Calculated properties

intermetallic CaLaAu$_{2}$ (space group P2$_{1}$/m, #11) was studied in r²SCAN, where its DOS at the Fermi level (SOC included) equals 0.76 per eV per atom. BiCd$_{4}$Na$_{2}$K$_{2}$As$_{3}$ (space group I4mm, #107) was studied in PET-OMat-S (machine-learned potential), where its bulk modulus equals 22 GPa.